{"compound": "GdFe2SiC", "space_group": "Cmcm", "method": "PBE+U", "remark": "other calculations of this phase find no net moment", "magnetic moment [μB/formula unit]": 6.17}
{"compound": "(C4H6ON3)(HSO4)", "space_group": "Cc", "method": "r2SCAN+D4", "magnetic moment per formula unit [μB]": 0.00}
{"compound": "Rb2Bi2Hf3S10", "space_group": "#84", "method": "r2SCAN+rVV10", "magnetic moment [μB/formula unit]": 0.00}
{"compound": "Fe4PtPd3", "space_group": "C2/m", "method": "DFT-PBEsol", "remark": "another spin order may be lower", "magnetic moment per formula unit [μB]": 12.95}
{"compound": "Sr4FeO5", "space_group": "#59", "method": "r2SCAN+U", "net magnetic moment [μB per formula unit]": 0.00}
{"compound": "HfVSe2Te2", "space_group": "#8", "method": "rVV10", "remark": "another spin order may be lower", "total spin moment [μB per formula unit]": 1.3}
{"compound": "Rb2LiLaCl6", "space_group": "#14", "method": "r2SCAN+rVV10", "magnetic moment [μB per formula unit]": 0.00}
{"compound": "AgAlSiTe4", "space_group": "#82", "method": "DFT-r2SCAN", "total magnetic moment [μB/formula unit]": 0.00}
{"compound": "V3W13SnAs", "space_group": "#107", "method": "DFT-PBEsol", "total magnetic moment [μB/formula unit]": 0.00}
{"compound": "CuCoBr2I2", "space_group": "#1", "method": "SCAN+rVV10", "total magnetic moment [μB per formula unit]": 0.49}
{"compound": "NaV2O4", "space_group": "#59", "method": "DFT-r2SCAN", "magnetic moment [μB/formula unit]": 3.00}
{"compound": "NaCoP2O7", "space_group": "#5", "method": "PBE+U", "magnetic moment [μB per formula unit]": 0.00}
{"compound": "LaBi2O4Br", "space_group": "#14", "method": "DFT-r2SCAN", "total magnetic moment per formula unit [μB]": 0.00}
{"compound": "TiAl", "space_group": "Fd-3m", "method": "r2SCAN+D3(BJ)-ATM", "remark": "another spin order may be lower", "total magnetic moment per formula unit [μB]": 1.41}
{"compound": "VSnSSe3", "space_group": "#6", "method": "r2SCAN+D3(BJ)", "remark": "another spin order may be lower", "magnetic moment per formula unit [μB]": 1.05}
{"compound": "Ca2NiNbO6", "space_group": "#11", "method": "DFT-r2SCAN", "total moment μ_tot [μB per formula unit]": 1.0}
{"compound": "Hf3C2S2", "space_group": "R-3m", "method": "DFT-r2SCAN", "net moment per formula unit [μB]": 0.00}
{"compound": "Ni3Ti-type TiPd3", "method": "DFT-r2SCAN", "magnetic moment [μB/formula unit]": 0.00}
{"compound": "NaBeP", "space_group": "#129", "method": "r2SCAN+rVV10", "magnetic moment [μB per formula unit]": 0.00}
{"compound": "Nb3Ru6MnFe2", "space_group": "Immm", "method": "DFT-PBEsol", "remark": "another spin order may be lower", "net moment [μB/formula unit]": 13.10}
{"compound": "Cs4Pu3O12", "space_group": "Immm", "method": "DFT-r2SCAN", "total magnetic moment [μB per formula unit]": 0.00}
{"compound": "PaN2", "space_group": "#225", "method": "DFT-r2SCAN", "net magnetisation per formula unit [Bohr magnetons]": 0.74}
{"compound": "GdAgGe", "space_group": "#189", "method": "rev-vdW-DF2", "total magnetic moment [μB per formula unit]": 7.0}
{"compound": "SmAuO3", "space_group": "#221", "method": "DFT-PBEsol", "remark": "another spin order may be lower", "net moment per formula unit [μB]": 5.47}
{"compound": "Cs2KMoBr6", "space_group": "#225", "method": "HSEsol", "remark": "other calculations of this phase find no net moment", "total spin moment per formula unit [μB]": 3.0}
{"compound": "Ru2Ni3", "space_group": "#12", "method": "rVV10", "remark": "another spin order may be lower", "total spin moment per formula unit [μB]": 0.97}
{"compound": "Mg3MoN4", "space_group": "#31", "method": "r2SCANh", "magnetic moment [μB per formula unit]": 0.00}
{"compound": "RbTl2NpCl8", "space_group": "#10", "method": "r2SCAN+rVV10", "net moment per formula unit [μB]": 2.00}
{"compound": "VNi6Ge6", "space_group": "#191", "method": "r2SCAN+rVV10", "remark": "another spin order may be lower", "net moment [μB/formula unit]": 2.42}
{"compound": "ZnMnN2", "space_group": "#1", "method": "DFT-r2SCAN", "total spin moment [μB/formula unit]": 0.00}
{"compound": "RhAsPo", "space_group": "P213", "method": "r2SCAN+rVV10", "total magnetic moment per formula unit [μB]": 0.00}
{"compound": "Fe2IrAl3", "space_group": "#123", "method": "DFT-PBEsol", "remark": "other calculations of this phase find no net moment", "total moment μ_tot [μB per formula unit]": 1.14}